TbCo4Ga (P6/mmm) by r2SCAN+DMFT at 600 K with a fixed double counting, paramagnetic, from the conductivity under 0.5 eV -> plasma energy of the conductivity under 0.5 eV by DMFT 4.25 eV
Ca2Pd3Ga4Si (P-4m2) by DFT-r2SCAN -> interband ε2 (0.5 eV) 71, interband ε2 (0.75 eV) 57, interband ε2 (1 eV) 52, interband ε2 (1.25 eV) 22, interband ε2 (1.5 eV) 15, interband ε2 (2 eV) 12
NbFeIr (Imma) by DFT-r2SCAN -> elastic constant (C44) 122 GPa, elastic constant (C55) 134 GPa, elastic constant (C66) 87.8 GPa
InGa3Al4N8 (R3m) by DFT-HSE06 -> calculated band gap 2.50 eV